DFT results

- Li6Au2IBr3 in C2: DFT (r2SCAN) volume of the unit cell (24 atoms) 511.9 Å³
- Pb3Se2Te in P-3m1: DFT (r2SCAN) volume of the unit cell (Z = 1) 185.8 Å³